DFT results

Task: estimate the DFT-HSE06 result for a (11-20)-oriented surface of lanthanum zinc nitride (La$_3$ZnN) [R-3c] (film 14.1 angstroms in thickness).
Answer: computed E$_{gap}$ 0.00 eV

Q: What does r2SCAN+rVV10 with HSE06 band edges give for C on P's site in Sr2ZnP2 [Cmc21] (site 4a at 0 0.17 0.72, in the growth that favours it most)?
A: The charge-state 0 formation energy (E$_F$ at the VB maximum) is 2.69 eV and the charge-state -1 formation energy (E$_F$ at the VB maximum) is 3.11 eV.

Task: estimate the DFT-r2SCAN result for yttrium palladium silicide (Y$_2$Pd$_2$Si$_3$) [Cmcm].
Answer: ρ × λ (worst axis) 38.9 ×10⁻¹⁶ Ω m²

Q: What does r2SCAN+D3(BJ) give for CS$_2$ [Pa-3] (under biaxial strain of -1.6% in the (001) plane)?
A: The volume per atom is 25.9 Å³/atom.

Task: estimate the r2SCAN+U result for Ca$_2$Mn$_2$O$_{12}$Si$_3$ [I4$_1$/acd].
Answer: E$_{hull}$ 73 meV atom⁻¹ and theoretical density 3.76 g cm⁻³

Task: estimate the DFT-r2SCAN result for Eu$_3$NaO$_{16}$S$_4$ [Pm].
Answer: electric field gradient (EFG) V$_{zz}$ at sodium nuclei 0.55 ×10²¹ V/m², EFG asymmetry (Na) 0.60, Na quadrupolar coupling constant C$_Q$ (absolute value) 1.38 MHz and highest Na NQR frequency 0.731 MHz

Task: estimate the r2SCAN+rVV10 with HSE06 band edges result for a hexagonal CdSe(10-10)/SnO$_2$(110) heterostructure.
Answer: E$_v$(CdSe) - E$_v$(SnO$_2$) 2.02 eV and E$_c$(CdSe) - E$_c$(SnO$_2$) 0.62 eV

Task: estimate the r2SCAN+U result for delafossite CoCuO$_2$ [R-3m].
Answer: ion-clamped dielectric constant 9.12, lattice contribution to the permittivity ε$_{latt}$ 1.58, refractive index n 3.02, optical birefringence 0.309, reflectance in the transparent region below the gap 0.253 and electronic polarizability 6.84 Å³ per formula unit

Task: estimate the r2SCAN with spin–orbit coupling result for electrons in barium aluminum antimonide (Ba$_3$AlSb$_3$) [Cmce] (remark: The undoped crystal's own electrons and holes change the coefficient by 10 μV/K or more up to 10¹⁸ per cm³ at 600 K and up to 10¹⁹ at 900 K, and the second set's often at heavier doping and lower temperature too. Those values hang on the gap, and on giving electrons and holes the same relaxation time. r2SCAN usually makes a gap too narrow. HSE06 gives these bands a gap of 0.80 eV).
Answer: maximum PF/τ at 300 K with a Seebeck coefficient of at least 100 μV/K in magnitude 3.1 ×10¹⁰ W/(m K² s)

Measurements on K2Ag2SnTe4 (tetragonal) find a density of 5.417 g/cm³ (single crystal, calculated from X-ray cell).
Task: estimate the r2SCAN+rVV10 result for potassium silver tin telluride (K$_2$Ag$_2$SnTe$_4$) [Fmm2].
Answer: E$_{hull}$ 1 meV atom⁻¹, cohesive energy E$_c$ 3.00 eV/atom, theoretical density 5.39 g cm⁻³ and spin-orbit-corrected formation energy per atom -0.589 eV/atom

Q: What does PET-OMat-S (machine-learned potential) give for La2Ni2Sn [Immm]?
A: The lowest optical-branch frequency at the BZ center (negative for an imaginary mode) is 86.11 cm⁻¹.

Task: estimate the DFT-HSE06 result for KBaAu2H6 [C2/c].
Answer: computed E$_{gap}$ 0.00 eV

Q: What does r2SCAN+rVV10 give for an AgCoO$_2$(10-10)/SrTiO$_3$(110) stack?
A: The ideal work of separation (W$_{sep}$) is 0.778 J/m2, the smallest cross-interface atomic separation is 2.05 Å and the dipole-induced potential shift at the interface is 0.811 eV.

Task: estimate the r2SCAN+U+rVV10 result for rubidium cadmium vanadium chloride (RbCdVCl$_6$) [C2].
Answer: valence-band hole effective mass at an angle of 4° to a 8.0 m₀, b-axis hole mass m$_h$,b 31 m₀ and valence-band hole effective mass at an angle of 4° to the reciprocal axis c* 36 m₀

Q: What does r2SCAN+rVV10 give for K3InSb2 [Ibam]?
A: The hole effective mass along the c axis is 1.9 m₀, the hole effective mass along the a axis is 3.4 m₀ and the b-axis hole mass m$_h$,b is 5.9 m₀.

Task: estimate the DFT-r2SCAN result for a neutral Ga vacancy in GaAl2As3 [Cc] (Ga-rich).
Answer: formation energy before relaxation 4.20 eV and net moment change 3 μB